Computed values

At the r²SCAN level, Ca$_2$Ir$_3$Al (P6$_3$/mmc, hexagonal) shows a conventional cell volume (Z = 2) of 212.9 Å³.

According to r²SCAN+rVV10, zirconium(IV) telluride (R$\bar{3}$m, rhombohedral) has a unit cell volume (hexagonal axes, Z = 3) of 289.9 Å³.

At the r²SCAN level, dilanthanum triselenide (R$\bar{3}$c, rhombohedral) shows a unit-cell volume (hexagonal axes, Z = 6) of 1010 Å³.

According to PET-OMat-S (machine-learned potential), V$_4$Ni (C2/m, monoclinic) has a volume of the unit cell (10 atoms) of 128.4 Å³ and a volume per atom of 12.84 Å³.

At the r²SCAN+U level, LiFeAlF$_6$ (C2, monoclinic) shows a unit cell volume (Z = 2) of 185.2 Å³.

At the PBE level, Sn$_5$Ge$_7$ (P3, trigonal) shows a unit cell volume (12 atoms) of 346.6 Å³.

At the rev-vdW-DF2 level, CaSnSe$_2$ (C2/m, monoclinic) shows a unit cell volume (Z = 2) of 218.9 Å³.

According to PBE, CdMg$_2$Sb$_2$ (P$\bar{3}$m1, trigonal) has a volume of the unit cell (Z = 1) of 137.8 Å³.

At the PBEsol level, LiCu3 (R-3m) shows a cell volume V (hexagonal axes) of 136.6 Å³, a number of formula units Z of 3 and a volume per atom of 11.39 Å³.

According to r²SCAN, ScSbSe$_3$ (R3m, rhombohedral) has a unit cell volume (hexagonal axes, 15 atoms) of 395.4 Å³.

According to PET-MAD-S 1.6 (machine-learned potential), TaVC$_2$ (R$\bar{3}$m, rhombohedral) has a unit cell volume (hexagonal axes, Z = 3) of 120.5 Å³.

At the r²SCAN level, YZnAsO (P4/nmm, tetragonal) shows a cell volume V of 137.9 Å³, a number of formula units Z of 2 and a volume per atom of 17.23 Å³.

At the PBE level, lead diiodide (Pbcn, orthorhombic) shows a conventional cell volume (Z = 4) of 563.8 Å³.

At the r²SCAN level, Zr$_2$TiMoN$_4$ (I$\bar{4}$m2, tetragonal) shows a unit cell volume (16 atoms) of 175.4 Å³ and a volume per atom of 10.96 Å³.

According to r²SCAN, EuCuIn4 (Cmcm) has a conventional cell volume (Z = 4) of 563.3 Å³.

According to PBEsol, WMo$_2$Si$_6$ (C222, orthorhombic) has a unit cell volume (Z = 2) of 238.9 Å³.

According to MACE-MPA-0 (machine-learned potential), hcp nickel (P6$_3$/mmc, hexagonal) has a unit cell volume (2 atoms) of 21.79 Å³.

According to r²SCAN, CeNb$_3$O$_9$ (I4mm, tetragonal) has a conventional cell volume (Z = 2) of 394.2 Å³.

According to r²SCAN, A15 Nb$_3$Au has a unit cell volume (8 atoms) of 142.1 Å³.

According to PBEsol, YCr2GeSi (I4mm) (remark: not the ground state) has a volume of the unit cell of 157.5 Å³ and a number of atoms in the cell of 10.

According to SevenNet-l3i5+D3(BJ) (machine-learned potential), zinc monoxide has a unit cell volume (4 atoms) of 48.61 Å³ and a volume per atom of 12.15 Å³.

At the r²SCAN level, Co4GaS8 (F-43m) shows a volume of the conventional unit cell of 865.3 Å³, a number of atoms in the cell of 52 and a volume per atom of 16.64 Å³.

At the HSE06 level, AlIn$_2$Sb$_3$ (Imm2, orthorhombic) shows a volume of the unit cell of 1267 Å³ and a number of atoms in the cell of 48.

At the r²SCAN level, CuGeSiP$_3$ (Cm, monoclinic) shows a unit-cell volume (12 atoms) of 221.6 Å³.